First-principles data

| formula | space group | functional | result |
|---|---|---|---|
| SrPtP | P-6m2 | DFT (r2SCAN) | volume of the conventional unit cell 65.96 Å³; number of formula units Z 1; volume per atom 21.99 Å³ |
| SiAs$_2$ | C2/m | r²SCAN+rVV10 | cell volume V (12 atoms) 284.5 Å³ |
| YZnCuSi$_2$ | I$\bar{4}$m2 | PET-OMAD-S (machine-learned potential) | volume of the conventional unit cell 159.5 Å³; number of formula units Z 2 |
| TaSn$_2$ | I4/mcm | DFT (r2SCAN) | cell volume V (12 atoms) 267.6 Å³ |
| Cs$_3$AuSn$_2$Sb$_2$ | Cmm2 | DFT (r2SCAN) | cell volume V 809.6 Å³; number of atoms in the cell 16 |
| Cu2HgSiO4 | Pmn21 | SevenNet-l3i5 (machine-learned potential) | unit cell volume 201.6 Å³; number of atoms in the cell 16 |
| NiRh$_9$Pt$_2$ | P4/mmm | DFT (r2SCAN) | unit cell volume (Z = 1) 165.6 Å³ |
| NbSiP | P4/nmm | DFT (r2SCAN) | volume of the unit cell (6 atoms) 91.14 Å³; volume per atom 15.19 Å³ |
| antifluorite Mg$_2$Ge | - | vdW-DF | cell volume (Z = 4) 274.2 Å³ |
| Mn$_3$Fe$_3$Sn$_2$ | Pm | PET-OMat-S (machine-learned potential) | cell volume V (8 atoms) 115.5 Å³ |
| C6H4IN3 | Cmce | r²SCAN+rVV10 | cell volume V 1427 Å³; number of formula units Z 8; volume per atom 12.74 Å³ |
| Al2SeS2 | C2/m | r²SCAN+rVV10 | unit cell volume (20 atoms) 424.8 Å³; volume per atom 21.24 Å³ |
| Mn$_2$Ni$_5$Ge | Pbam | DFT (r2SCAN) | unit-cell volume (16 atoms) 186.1 Å³ |
| Fe3O4 | Pm | r²SCAN+U | volume of the unit cell (28 atoms) 302.1 Å³ |
| SbOF$_3$ | P4$_2$/mnm | r²SCAN+rVV10 | unit cell volume 260.2 Å³; number of atoms in the cell 20 |
| CsRbHfCl$_4$Br$_2$ | I$\bar{4}$m2 | DFT (LDA) | cell volume (Z = 2) 510.0 Å³ |
| face-centered cubic Li | - | DFT-PBEsol | unit cell volume 80.13 Å³; number of atoms in the cell 4; volume per atom 20.03 Å³ |
| RuPtO$_4$ | P2$_1$/c | DFT-PBEsol | unit cell volume 126.4 Å³; number of atoms in the cell 12 |
| YRhIn2 | Cmcm | HISS | conventional cell volume (16 atoms) 343.2 Å³ |
| cubic perovskite SrSnO$_3$ | - | MACE-MPA-0 (machine-learned potential) | volume of the unit cell 69.38 Å³; number of atoms in the cell 5; volume per atom 13.88 Å³ |
| Na$_2$LiMgB$_6$C$_6$ | P312 | DFT-PBEsol | volume of the unit cell 153.0 Å³; number of formula units Z 1 |
| K$_2$NaIrH$_6$ | Fm$\bar{3}$m | OFR2 | cell volume V 502.1 Å³; number of formula units Z 4 |
| La$_2$Y$_3$Ag$_3$ | Immm | DFT (r2SCAN) | unit cell volume (Z = 2) 434.1 Å³ |
| WNi$_4$Ir | F$\bar{4}$3m | DFT (r2SCAN) | unit cell volume 280.1 Å³; number of formula units Z 4 |